First-principles data

With DFT-r2SCAN, we obtain for the (001) face of Co2SrGeN [Cmcm, No. 63] (terminated by a half layer of SrGe, with Co beneath) an electron work function of 2.8 eV.
With DFT-r2SCAN, we obtain for the (100) surface of PdFeOTe [P4/nmm] (5.8 Å film) an electron work function of 4.4 eV.
With MS-PBEl, we obtain for the (10-10) surface of MgPtSn [P-62m] (17.2 Å film) an electron work function of 4.4 eV.
With HISS, we obtain for the (0001) face of Ag2Au2Mg3 [R-3m, No. 166] (film thickness 6.7 Å) (remark: doubtful) an electron work function of 3.7 eV.
With DFT-r2SCAN, we obtain for the (100) face of Cu3Mn [Pm-3m, No. 221] (MnCu-terminated, with 2 Cu beneath) an electron work function of 4.0 eV.
Calculations on the (001) face of SnSrP [P4/nmm, No. 129] (SrP-terminated, with Sn beneath) with r2SCAN+rVV10 yield an electron work function of 3.1 eV.
Calculations on the (11-20) face of VWZr2C4 [R3m, No. 160] (film thickness 4.7 Å) with r2SCAN+SOC yield an electron work function of 3.8 eV.
Calculations on the (101) face of AuPtMg2Sr [I4mm, No. 107] (terminated by a half layer of Sr, with Mg beneath) with DFT-r2SCAN yield an electron work function of 2.9 eV.
With r2SCAN+rVV10, we obtain for the (10-11) face of Ba5As3 [P63/mcm, No. 193] (Ba-terminated, with As beneath) an electron work function of 2.5 eV.
With DFT-PBEsol, we obtain for the (100) surface of Fe5Co4Ge [C2/m] (5.7 Å film) an electron work function of 4.5 eV.
Calculations on the (10-14) face of BaCs4I5 [R-3m, No. 166] with DFT-r2SCAN yield an electron work function of 2.0 eV.
Calculations on the (201) face of GaFe [P4/mmm, No. 123] with DFT-r2SCAN yield an electron work function of 4.2 eV.
Calculations on a (110) film of NiFe (about 9 Å thick ({100} on the underlying cubic axes), with Co for the outermost Fe) with vdW-DF-cx yield an electron work function of 4.5 eV.
With DFT-r2SCAN, we obtain for the (0001) surface of AlB2-type ScB2 [P6/mmm] (ending in half a plane of Sc over 2 B) an electron work function of 3.3 eV. As measured, ScB2 (P6/mmm) has a work function of 2.8 eV (Richardson value, stabilized emission, A = 4.6 A/cm2/K2, thermionic emission).
Calculations on the (110) face of SnAg [I4/m, No. 87] (film thickness 15.0 Å) with HSE12s yield an electron work function of 4.3 eV.
Calculations on the (10-14) face of AuCo2Ge4 [R-3m, No. 166] (terminated by a half layer of Au, with Ge beneath) with DFT-r2SCAN yield an electron work function of 4.7 eV.
Calculations on a two-dimensional crystal of Bi5SbS3Te6 [Cm, No. 8] (2-layer stack) with r2SCAN+D3(BJ)+SOC (remark: doubtful) yield an electron work function of 4.9 eV.
Calculations on the (0001) surface of Ti3Nb2Al2 [R-3m] (13.3 Å film) with DFT (LDA) yield an electron work function of 3.5 eV.
Calculations on the (112) face of Ga6VTi [P4/mmm, No. 123] with r2SCAN+rVV10 yield an electron work function of 4.3 eV.
With DFT-r2SCAN, we obtain for the (10-1) face of WVP4 [Cm, No. 8] (P-terminated, with P and V beneath) an electron work function of 5.1 eV.
With TASK, we obtain for the (001) face of Cd2Hg [I4/mmm, No. 139] (film thickness 13.0 Å) an electron work function of 3.6 eV.
Calculations on the (010) face of cobalt sulfarsenide [Pmn21, No. 31] (film thickness 4.5 Å) with vdW-DF2 yield an electron work function of 4.7 eV.
Calculations on the (111) face of CuCo3N [Pm-3m, No. 221] (terminated by a half layer of N, with Co3Cu beneath) with DFT-r2SCAN yield an electron work function of 5.3 eV.
Calculations on the (001) surface of TiCuSb [I4/mmm] (13.4 Å film) with DFT-r2SCAN yield an electron work function of 3.7 eV.